- MgMnNiO12Ti4Zn in P1, #1: r2SCAN+U bulk over shear modulus 2.33, longitudinal sound speed 7.90 km/s, transverse sound speed 4.13 km/s, mean sound speed 4.62 km/s, Debye temperature 630 K, minimum lattice thermal conductivity 1.9 W/(m K)
- AsC2SnTi4 in P-6m2, #187: r2SCAN (remark: metallic, and in good metals electrons carry most of the heat) bulk over shear modulus 1.46, longitudinal sound speed 7.14 km/s, transverse sound speed 4.27 km/s, mean sound speed 4.72 km/s, Debye temperature 582 K, minimum lattice thermal conductivity 1.5 W/(m K)
- HfN6Sc2Zr3 in C2/m, #12: r2SCAN (remark: metallic, and in good metals electrons carry most of the heat) bulk over shear modulus 1.42, longitudinal sound speed 8.09 km/s, transverse sound speed 4.88 km/s, mean sound speed 5.39 km/s, Debye temperature 707 K, minimum lattice thermal conductivity 1.9 W/(m K)
- Au3Ga4RhSr2 in P-4m2, #115: r2SCAN (remark: metallic, and in good metals electrons carry most of the heat) bulk over shear modulus 4.93, longitudinal sound speed 3.32 km/s, transverse sound speed 1.33 km/s, mean sound speed 1.50 km/s, Debye temperature 163 K, minimum lattice thermal conductivity 0.44 W/(m K)
- Ca2ZrMoO6 in P-1: r2SCAN+U bulk over shear modulus 2.10, longitudinal sound speed 7.68 km/s, transverse sound speed 4.15 km/s, mean sound speed 4.63 km/s, Debye temperature 592 K, minimum lattice thermal conductivity 1.6 W/(m K)
- Ag2Bi in Fd-3m, #227: r2SCAN (remark: metallic, and in good metals electrons carry most of the heat) bulk over shear modulus 3.80, longitudinal sound speed 3.16 km/s, transverse sound speed 1.40 km/s, mean sound speed 1.58 km/s, Debye temperature 168 K, minimum lattice thermal conductivity 0.43 W/(m K)
- AuBr3Rb in C2/m, #12: r2SCAN+rVV10 bulk over shear modulus 3.07, longitudinal sound speed 2.21 km/s, transverse sound speed 1.05 km/s, mean sound speed 1.19 km/s, Debye temperature 111 K, minimum lattice thermal conductivity 0.24 W/(m K)
- Sc4NiIr2Zn in R-3m: r2SCAN (remark: metallic, and in good metals electrons carry most of the heat) bulk over shear modulus 2.60, longitudinal sound speed 4.92 km/s, transverse sound speed 2.48 km/s, mean sound speed 2.78 km/s, Debye temperature 323 K, minimum lattice thermal conductivity 0.84 W/(m K)